DFT results

r2SCAN meta-GGA run on monoclinic Co1 Mo1 Si1 (P2_1/m) finished: shortest Co–Si bond length = 2.25 angstrom, shortest Mo–Si bond length = 2.45 angstrom
r2SCAN+rVV10 with HSE06 band edges run on orthorhombic Ag2 S2 Se1 Sn1 (Cmc2_1), Ag-on-Sn antisite defect finished: number of singly occupied orbitals in the +1 charge state = 0.00, number of singly occupied orbitals in the -1 charge state = 0.00, number of singly occupied orbitals in the -2 charge state = 1
r2SCAN meta-GGA run on rhombohedral Al3 Pd4 (R-3) finished: worst-axis resistivity scaling figure of merit ρ_0 × λ = 11.5 ×10⁻¹⁶ Ω m²
r2SCAN+rVV10 with HSE06 band edges run on orthorhombic Ag3 Nb1 S2 Se2 (Cmm2), Pm substitutional on Ag, growth environment most conducive to this defect, lattice site 4c (0.25, 0.25, 0.5) (remark: further charges may be stable) finished: formation energy for E_F in the middle of the band gap = 3.42 eV